Simulation summary

Q: What does HSE06 give for In2GeO (space group R-3m, #166)?
A: The theoretical band gap is 0.00 eV.

Q: What does HISS give for Pt3PdSi4 (space group P-1, #2)?
A: The theoretical band gap is 0.00 eV.

Task: estimate the r²SCAN+rVV10 result for Bi2ScBa2 (space group Ibam, #72).
Answer: theoretical band gap 0.00 eV

Q: What does rVV10+U give for Pr2ZnSi (space group P4/mmm)?
A: The theoretical band gap is 0.00 eV.

Task: estimate the HSE06 result for ZnSrOS (space group P6_3mc, #186).
Answer: theoretical band gap 3.82 eV

Q: What does HSE06 give for Sc4MgSe5 (space group I4/m, #87)?
A: The theoretical band gap is 0.00 eV.

Q: What does HSE06 give for C13H15NO6 (space group P-1, #2)?
A: The theoretical band gap is 3.70 eV.

Task: estimate the r²SCAN+rVV10 result for PrK2I5 (space group Pnma, #62) (remark: 4f levels left out).
Answer: theoretical band gap 3.29 eV